DFT results

In4GaSn intermetallic in P4/mmm, #123, 119Sn Mössbauer spectrum
functional: r2SCAN
tin isomer shift referenced to SnO2 or CaSnO3: 2.81 mm/s
nuclear quadrupole splitting of Sn: -0.13 mm/s
Sn-site V_zz: 1.61 ×10²¹ V/m²
quadrupole asymmetry parameter for tin: 0.00

Sc4GaSnN in Cmcm, 119Sn Mössbauer spectrum
functional: r2SCAN
tin isomer shift referenced to SnO2 or CaSnO3: 1.77 mm/s
nuclear quadrupole splitting of Sn: 0.38 mm/s
Sn-site V_zz: -4.56 ×10²¹ V/m²
quadrupole asymmetry parameter for tin: 0.17

rubidium strontium tin oxide (Rb2SrSnO4) in I-4, #82, 119Sn Mössbauer spectrum
functional: r2SCAN
tin isomer shift referenced to SnO2 or CaSnO3: 0.58 mm/s
nuclear quadrupole splitting of Sn: -0.60 mm/s
Sn-site V_zz: 7.19 ×10²¹ V/m²
quadrupole asymmetry parameter for tin: 0.00

scandium titanium tin nitride (Sc2Ti2Sn2N) in I4/mmm, #139, 119Sn Mössbauer spectrum
functional: r2SCAN
tin isomer shift referenced to SnO2 or CaSnO3: 1.80 mm/s
nuclear quadrupole splitting of Sn: 0.18 mm/s
Sn-site V_zz: -2.23 ×10²¹ V/m²
quadrupole asymmetry parameter for tin: 0.09